{"compound": "Cd1 Cs1 Sb1", "space_group": "Cmcm, no. 63", "method": "r2SCAN+rVV10", "conventional cell volume (Z = 4) [Å³]": 436.1, "volume per atom [Å³]": 36.34}
{"compound": "Zr5B8Sb2", "space_group": "P-6m2", "method": "r2SCAN meta-GGA", "cell volume [Å³]": 207.4, "number of formula units Z": 1, "volume per atom [Å³]": 13.83}
{"compound": "HAsTe3", "space_group": "R-3", "method": "vdW-DF", "unit cell volume (hexagonal axes) [Å³]": 800.7, "number of atoms in the cell": 30, "volume per atom [Å³]": 26.69}
{"compound": "As1 Mn1 Ni1", "space_group": "Pmm2, no. 25", "method": "DFT (PBEsol)", "volume of the unit cell [Å³]": 75.78, "number of atoms in the cell": 6}
{"compound": "Ge2 Hf1 Nb1 Ni1", "space_group": "C2/m, no. 12", "method": "r2SCAN meta-GGA", "conventional cell volume (Z = 4) [Å³]": 313.0}
{"compound": "Y3Zn2Al3", "space_group": "Cmcm", "method": "DFT (PBEsol)", "unit cell volume (Z = 4) [Å³]": 670.5, "volume per atom [Å³]": 20.95}
{"compound": "Fe2AlB2 MAB phase", "method": "r2SCAN meta-GGA", "unit-cell volume (Z = 2) [Å³]": 90.60}
{"compound": "Au1 In1 Li1 Sn1", "space_group": "F-43m, no. 216", "method": "PET-OMat-S (machine-learned potential)", "unit cell volume (Z = 4) [Å³]": 337.3}
{"compound": "Co4Sn", "space_group": "R-3m", "method": "r2SCAN meta-GGA", "volume of the unit cell (hexagonal axes) [Å³]": 192.6, "number of atoms in the cell": 15, "volume per atom [Å³]": 12.84}
{"compound": "Mg1 N4 Ta2", "space_group": "P2/c, no. 13", "method": "r2SCAN meta-GGA", "unit cell volume [Å³]": 170.0, "number of atoms in the cell": 14}
{"compound": "C1 N1 Zr2", "space_group": "I41/amd, no. 141", "method": "HISS", "unit-cell volume (16 atoms) [Å³]": 197.3}
{"compound": "BiAlO3", "space_group": "R-3", "method": "r2SCAN meta-GGA", "unit cell volume (hexagonal axes) [Å³]": 444.6, "number of atoms in the cell": 30, "volume per atom [Å³]": 14.82}
{"compound": "Ge2 Nb3", "space_group": "P4/mbm, no. 127", "method": "PET-OMat-S (machine-learned potential)", "unit cell volume (10 atoms) [Å³]": 170.2, "volume per atom [Å³]": 17.02}
{"compound": "Pd1 Pt3 Se8", "space_group": "R-3, no. 148", "method": "r2SCAN meta-GGA", "cell volume (hexagonal axes) [Å³]": 712.4, "number of atoms in the cell": 36}
{"compound": "Cr5S7Cl", "space_group": "R3m", "method": "DFT (PBE)", "unit-cell volume (hexagonal axes) [Å³]": 694.2, "number of atoms in the cell": 39}
{"compound": "B1 Ni1 Pt2 Y1", "space_group": "P4/mmm, no. 123", "method": "r2SCAN+rVV10", "unit cell volume (5 atoms) [Å³]": 74.10}
{"compound": "Au4 Ca1 Mg2", "space_group": "I4/mmm, no. 139", "method": "r2SCAN meta-GGA", "volume of the unit cell (Z = 2) [Å³]": 274.1}
{"compound": "C1 F2 In2", "space_group": "R-3m, no. 166", "method": "SevenNet-l3i5+D3(BJ) (machine-learned potential)", "conventional cell volume (hexagonal axes) [Å³]": 216.2, "number of atoms in the cell": 15, "volume per atom [Å³]": 14.41}
{"compound": "Cs1 Ni2 Se3", "space_group": "P-3m1, no. 164", "method": "r2SCAN+rVV10", "conventional cell volume [Å³]": 303.4, "number of formula units Z": 2, "volume per atom [Å³]": 25.28}
{"compound": "TaNb6Pd", "space_group": "I4/mmm", "method": "r2SCAN meta-GGA", "unit-cell volume (Z = 2) [Å³]": 281.8, "volume per atom [Å³]": 17.61}
{"compound": "Sr3Fe2O5F2", "space_group": "I4/mmm", "method": "r2SCAN+U", "unit cell volume [Å³]": 324.0, "number of formula units Z": 2, "volume per atom [Å³]": 13.50}
{"compound": "Al1 Co3 Fe1 Pd3", "space_group": "P-4m2, no. 115", "method": "DFT (PBEsol)", "volume of the conventional unit cell (8 atoms) [Å³]": 100.9}
{"compound": "Al12 Au1 Pt1 Sr2", "space_group": "I4/mmm, no. 139", "method": "HSE03", "volume of the unit cell (32 atoms) [Å³]": 647.6, "volume per atom [Å³]": 20.24}
{"compound": "As1 Sb1 Te3", "space_group": "P1, no. 1", "method": "r2SCAN+rVV10", "conventional cell volume [Å³]": 162.3, "number of formula units Z": 1}
{"compound": "RuNi2Pb", "space_group": "Fm-3m", "method": "MS2", "cell volume V [Å³]": 220.5, "number of atoms in the cell": 16, "volume per atom [Å³]": 13.78}
{"compound": "C12H12Ag2CoN8", "space_group": "P-421c, no. 114", "method": "r2SCAN+rVV10", "cell volume V (70 atoms) [Å³]": 757.4}
{"compound": "Fe1 Pd1 Pt1", "space_group": "Cmmm, no. 65", "method": "r2SCAN meta-GGA", "unit cell volume (12 atoms) [Å³]": 171.5}
{"compound": "Ge2 Nb1 Sn1", "space_group": "Pmm2, no. 25", "method": "DFT (PBE)", "volume of the unit cell (4 atoms) [Å³]": 100.8, "volume per atom [Å³]": 25.19}
{"compound": "Ga2 Ni1 Y1", "space_group": "Cmcm, no. 63", "method": "r2SCAN meta-GGA", "unit cell volume [Å³]": 274.3, "number of atoms in the cell": 16}
{"compound": "La2Se2HF", "space_group": "P-6m2", "method": "rSCAN", "unit-cell volume [Å³]": 122.8, "number of formula units Z": 1}
{"compound": "Cl3 Cs2 Hf1 I3", "space_group": "Fmm2, no. 42", "method": "HSE06 hybrid DFT", "remark": "doubtful: two programs disagree under PBEsol", "unit cell volume [Å³]": 1500, "number of formula units Z": 4}
{"compound": "lanthanum orthoniobate", "space_group": "P-4m2, no. 115", "method": "PET-OMAD-S (machine-learned potential)", "volume of the unit cell [Å³]": 75.70, "number of atoms in the cell": 6, "volume per atom [Å³]": 12.62}